Simulation summary

Ga2Sc6N in Fm-3m by DFT-LDA → volume of the conventional unit cell 631.1 Å³, number of atoms in the cell 36, volume per atom 17.53 Å³
Ge2SiC in P-4m2 by PBE+D3 → conventional cell volume 67.06 Å³, number of formula units Z 1
InS in I4/mmm by DFT (PBEsol) → unit cell volume (8 atoms) 173.5 Å³, volume per atom 21.68 Å³
Th2CN in I41/amd by r2SCAN meta-GGA → unit cell volume 294.4 Å³, number of formula units Z 4, volume per atom 18.40 Å³
rock salt InN in Fm-3m by DFT (PBEsol) → unit cell volume 100.6 Å³, number of formula units Z 4
K2Na3La3O7 in R3m by r2SCAN meta-GGA → volume of the unit cell (hexagonal axes) 772.7 Å³, number of atoms in the cell 45
Cd3S2Te in Imm2 by Stillinger-Weber (force field) → volume of the unit cell (12 atoms) 331.0 Å³
Y2Ta2GeSi in P4mm by SCAN → volume of the conventional unit cell 123.7 Å³, number of formula units Z 1, volume per atom 20.62 Å³
Pd4Ir2Ge2Si in Pm by DFT (PBE) → unit-cell volume 137.8 Å³, number of formula units Z 1
AlIn3Sb4 in I-42m by DFT (PBEsol) → unit cell volume 529.9 Å³, number of formula units Z 2
Mn2CaO4 in Fddd by r2SCAN+U → conventional cell volume 661.4 Å³, number of formula units Z 8
SiS2 in P42/mnm by DFT-LDA → unit cell volume (6 atoms) 100.8 Å³, volume per atom 16.79 Å³